Simulation summary

Task: estimate the RPA+ on HSE06's orbitals result for interstitial S (S_i) diffusion in corundum aluminium oxide (q=-2) (remark: this method missed its lab check).
Answer: migration barrier (in all three dimensions) 2.36 eV

Q: What does r2SCAN on a learned potential's paths give for O migration by the vacancy mechanism in monoclinic ZrO2 (P21/c) (charge: -2, path: the easiest)?
A: The migration barrier is 0.79 eV.

Q: What does r2SCAN give for Si-vacancy-assisted migration of Si-site Te in 3C-carborundum (q=+1, unpaired electrons: 1)?
A: The migration barrier (in all three dimensions) is 5.67 eV and the top of the highest hop in which the guest moves is 4.69 eV.

Task: estimate the HSE06 result for interstitial Zr (Zr_i) diffusion in gallium(III) arsenide (GaAs) (q=+1, unpaired electrons: 3) (remark: If the spin changes on the way, to 1 unpaired electrons, the barrier in r2SCAN could be as low as 1.26 eV).
Answer: migration barrier (in all three dimensions) 2.23 eV